First-principles data

Calculations on V2NbMoSi4 in Pmm2 with HISS yield a theoretical band gap of 0.0 eV.